Calculations on YAuO2 in P63/mmc with PBEsol yield a ρ_calc of 8.148 g/cc, a mean distance to the closest neighbouring atom of 2.075 Å, a cell parameter a of 3.533 Å, a unit-cell edge length c of 11.98 Å and a ⟨d_NN⟩ (Y site, 6-fold coordination) of 2.265 Å.
Calculations on Al2MgO4 spinel in Fd-3m, cubic (under uniaxial strain of -1% in the [001] direction) with LAK (remark: doubtful) yield a hole eff. mass (directional harmonic avg.) of 3.342 m0.